First-principles data

Pnnm PtGe2(010) on I-42d CuBS2(110); r2SCAN+rVV10; minimum atom–atom distance between film and substrate 2.10 angstrom; interface dipole barrier 0.32 eV